orthorhombic Lu3O2F5 (space group Pnma) by r²SCAN -> energy above hull 0.0 meV/atom, cohesive energy 6.57 eV/atom, density 8.84 g/cm³